Computed values

MgBeTe2 (space group Pmn2_1, orthorhombic) / r2SCAN and r2SCAN+rVV10 (remark: signs depend on the cell's orientation) / purely electronic Pockels coefficient r23: -1.19 pm/V / purely electronic Pockels coefficient r42: -1.21 pm/V / purely electronic Pockels coefficient r33: 0.02 pm/V / purely electronic Pockels coefficient r13: 0.90 pm/V / purely electronic Pockels coefficient r51: 0.90 pm/V
4H-PbI2 (space group P6_3mc, hexagonal) / r2SCAN and r2SCAN+rVV10 (remark: signs depend on the cell's orientation) / purely electronic Pockels coefficient r51: 0.18 pm/V / purely electronic Pockels coefficient r33: 0.43 pm/V / purely electronic Pockels coefficient r13: 0.14 pm/V
Cu2GaAlS4 (space group I-4) / r²SCAN (remark: signs depend on the cell's orientation) / purely electronic Pockels coefficient r41: -0.19 pm/V / purely electronic Pockels coefficient r63: -0.18 pm/V / purely electronic Pockels coefficient r51: 0.25 pm/V / purely electronic Pockels coefficient r13: 0.24 pm/V
Ag2AlBSe4 (space group I-4, tetragonal) / r²SCAN (remark: signs depend on the cell's orientation) / purely electronic Pockels coefficient r41: -1.27 pm/V / purely electronic Pockels coefficient r63: -1.19 pm/V / purely electronic Pockels coefficient r51: 0.56 pm/V / purely electronic Pockels coefficient r13: 0.52 pm/V